Computed values

tetragonal Ca2Ba2P2O [I4/mmm]
functional: r²SCAN+rVV10
total magnetic moment per formula unit: 0.00 μB

InGa2Ge3 [Cm]
functional: r2SCAN
total magnetic moment per formula unit: 0.00 μB

orthorhombic OsPaCo2O8 [Cmmm]
functional: r²SCAN+U
total magnetic moment per formula unit: 0.00 μB

Ba2SrMnS6 [Fm-3m]
functional: r2SCAN
remark: another spin order may be lower
total magnetic moment per formula unit: 3.80 μB

monoclinic CoMgAg2F6 [P21/c]
functional: r²SCAN+U
total magnetic moment per formula unit: 0.00 μB

Ca2BiVO6 [Cmc21]
functional: r2SCAN
total magnetic moment per formula unit: 0.00 μB

orthorhombic MnCuO2F2 [Cmmm]
functional: HSE06
remark: other calculations of this phase find no net moment
total magnetic moment per formula unit: 4.00 μB

rhombohedral TiInTl2Cl6 [R-3]
functional: rev-vdW-DF2+SOC
remark: another spin order may be lower
total magnetic moment per formula unit: 1.00 μB

CsLi2Re3O12 [R-3c]
functional: r2SCAN
total magnetic moment per formula unit: 0.00 μB

monoclinic Al2GaInO6 [C2/c]
functional: r2SCAN
total magnetic moment per formula unit: 0.00 μB

triclinic TiGd15Si8O40 [P1]
functional: r2SCAN
remark: the magnetic order is undecided
total magnetic moment per formula unit: 36.00 μB

Rb4Pt2In [R-3m]
functional: r²SCAN+rVV10
total magnetic moment per formula unit: 0.00 μB

hexagonal PbFe [P6/mmm]
functional: PBEsol
remark: another spin order may be lower
total magnetic moment per formula unit: 2.24 μB

monoclinic V2PrK2RbO8 [C2/c]
functional: r2SCAN
remark: 4f moments left out
total magnetic moment per formula unit: 0.00 μB

RhSn11Ge4O31F [Fmm2]
functional: r2SCAN
total magnetic moment per formula unit: 0.00 μB

rhombohedral GaCoLuO4 [R3m]
functional: r²SCAN+U
total magnetic moment per formula unit: 0.00 μB

tetragonal Ag2Cu2Rh3 [I4mm]
functional: r²SCAN+D3(BJ)-ATM
total magnetic moment per formula unit: 0.38 μB

Ba3SnTa2O9 [P63/m]
functional: r²SCAN+rVV10
total magnetic moment per formula unit: 0.00 μB

C14 Zn2Ti
functional: r2SCAN
total magnetic moment per formula unit: 1.39 μB

monoclinic BiSbO3 [Cc]
functional: r²SCAN+rVV10
total magnetic moment per formula unit: 0.00 μB

full-Heusler GaVRu2
functional: r2SCAN
total magnetic moment per formula unit: 0.00 μB

hexagonal Au3Sr7 [P63mc]
functional: r²SCAN+rVV10
total magnetic moment per formula unit: 0.00 μB

ZrGeO4 [I41/amd]
functional: r2SCAN
total magnetic moment per formula unit: 0.00 μB

orthorhombic ReZr2B3 [Cmcm]
functional: r2SCAN
total magnetic moment per formula unit: 0.00 μB